Simulation summary

Calculations on CrTeSe in P21/m with r²SCAN yield a total magnon bandwidth W_mag of 156 meV.